r2SCAN shifted to the HSE06 gap gives TlAsS2O8 (R-3) a RI at 589 nm (polarization ⊥ c) of 1.91 and a refractive index along the c axis at 589 nm of 1.92.
r2SCAN+rVV10 shifted to the HSE06 gap gives CHKN2 (P212121, No. 19) a refractive index for 589 nm light polarised parallel to the a-axis of 1.75, a real part of the refractive index for E ∥ b at 589 nm of 1.66 and a refractive index along the c axis at 589 nm of 1.66.
r2SCAN+rVV10 shifted to the HSE06 gap gives CaC2O4·3H2O (P-1) a 589 nm refractive index along an indicatrix axis inclined at 42° to a of 1.51, a RI at 589 nm (37° from the c axis) of 1.57 and a refractive index at 589 nm for light polarized at 26° to b of 1.59.
r2SCAN+rVV10 shifted to the HSE06 gap predicts that C13H16FNO (P21, No. 4) has a RI at 589 nm (31° from the c axis) of 1.63, a real part of the refractive index for E ∥ b at 589 nm of 1.75 and a 589 nm refractive index along an indicatrix axis inclined at 32° to a of 1.79.
r2SCAN+rVV10 shifted to the HSE06 gap gives TlPmMgBr6 (P-31c, No. 163) a RI at 589 nm (polarization ⊥ c) of 1.96 and a refractive index along the c axis at 589 nm of 1.94.
r2SCAN shifted to the HSE06 gap gives KAlPH (P63mc) a RI at 589 nm (polarization ⊥ c) of 2.43 and a refractive index along the c axis at 589 nm of 2.14.
r2SCAN+rVV10 shifted to the HSE06 gap predicts that Li2Tl3InBr6 (C2/m, No. 12) has a real part of the refractive index for E ∥ b at 589 nm of 2.32, a RI at 589 nm (39° from the c axis) of 2.34 and a 589 nm refractive index along an indicatrix axis inclined at 25° to a of 2.39.
r2SCAN shifted to the HSE06 gap predicts that Sr5Cr2N7 (P-1, No. 2) has a RI at 589 nm (33° from the c axis) of 2.47, a 589 nm refractive index along an indicatrix axis inclined at 43° to a of 2.59 and a refractive index at 589 nm for light polarized at 41° to b of 2.73.
r2SCAN+rVV10 shifted to the HSE06 gap predicts that MgIn2Te4 (I-42m, No. 121) has a RI at 589 nm (polarization ⊥ c) of 3.17 and a refractive index along the c axis at 589 nm of 3.32.
r2SCAN+rVV10 shifted to the HSE06 gap predicts that CuAlBrCl3 (P1, No. 1) has a refractive index at 589 nm for light polarized at 32° to b of 1.78, a 589 nm refractive index along an indicatrix axis inclined at 22° to a of 1.79 and a refractive index at 589 nm for light polarized at 61° to b of 1.81.
r2SCAN shifted to the HSE06 gap gives Y2BiPuO8 (Cmmm, No. 65) a refractive index for 589 nm light polarised parallel to the a-axis of 3.00, a real part of the refractive index for E ∥ b at 589 nm of 2.35 and a refractive index along the c axis at 589 nm of 2.15.
r2SCAN shifted to the HSE06 gap gives La11Mn3C18 (R-3, No. 148) a RI at 589 nm (polarization ⊥ c) of 4.81 and a refractive index along the c axis at 589 nm of 3.67.
r2SCAN shifted to the HSE06 gap predicts that Sc7BCl12 (R3, No. 146) has a RI at 589 nm (polarization ⊥ c) of 2.86 and a refractive index along the c axis at 589 nm of 1.82.
r2SCAN+rVV10 shifted to the HSE06 gap predicts that Ba8AuBi5 (I-4, No. 82) has a RI at 589 nm (polarization ⊥ c) of 4.05 and a refractive index along the c axis at 589 nm of 3.92.
r2SCAN shifted to the HSE06 gap predicts that Ag2GeS3 (Cmc21) has a refractive index for 589 nm light polarised parallel to the a-axis of 2.90, a real part of the refractive index for E ∥ b at 589 nm of 2.89 and a refractive index along the c axis at 589 nm of 3.06.
r2SCAN+rVV10 shifted to the HSE06 gap predicts that C12H16AgBF4N4O2 (P-4, No. 81) has a RI at 589 nm (polarization ⊥ c) of 1.55 and a refractive index along the c axis at 589 nm of 1.63.
r2SCAN shifted to the HSE06 gap predicts that KSeF6 (R-3m, No. 166) has a RI at 589 nm (polarization ⊥ c) of 1.07 and a refractive index along the c axis at 589 nm of 0.42.
r2SCAN+rVV10 shifted to the HSE06 gap gives InSI (Pmmn) a refractive index for 589 nm light polarised parallel to the a-axis of 2.64, a real part of the refractive index for E ∥ b at 589 nm of 2.56 and a refractive index along the c axis at 589 nm of 2.55.
r2SCAN+U shifted to the HSE06 gap predicts that Ba2FeF6 (Cmce, No. 64) has a refractive index for 589 nm light polarised parallel to the a-axis of 1.52, a real part of the refractive index for E ∥ b at 589 nm of 1.53 and a refractive index along the c axis at 589 nm of 1.53.
r2SCAN+rVV10 shifted to the HSE06 gap predicts that NaTl2In3Cl6 (C2/m, No. 12) has a 589 nm refractive index along an indicatrix axis inclined at 46° to a of 2.32, a RI at 589 nm (33° from the c axis) of 2.40 and a real part of the refractive index for E ∥ b at 589 nm of 2.84.
r2SCAN shifted to the HSE06 gap gives SrLa2SnO6 (R-3) a RI at 589 nm (polarization ⊥ c) of 2.01 and a refractive index along the c axis at 589 nm of 1.95.
r2SCAN+rVV10 shifted to the HSE06 gap gives C10H11N3O (Cc, No. 9) a 589 nm refractive index along an indicatrix axis inclined at 20° to a of 1.59, a real part of the refractive index for E ∥ b at 589 nm of 1.79 and a RI at 589 nm (40° from the c axis) of 2.38.
r2SCAN+rVV10 shifted to the HSE06 gap gives ordered InI0.2Cl0.8 (C2/m, No. 12) a refractive index n for 589 nm light polarised almost normal to the a–b plane of 2.98, a 589 nm refractive index along an indicatrix axis inclined at 4° to a of 3.12 and a real part of the refractive index for E ∥ b at 589 nm of 3.36.
r2SCAN shifted to the HSE06 gap predicts that CaMoO3(SeO3) (P-1, No. 2) has a RI at 589 nm (27° from the c axis) of 2.08, a 589 nm refractive index along an indicatrix axis inclined at 33° to a of 2.12 and a refractive index at 589 nm for light polarized at 9° to b of 2.24.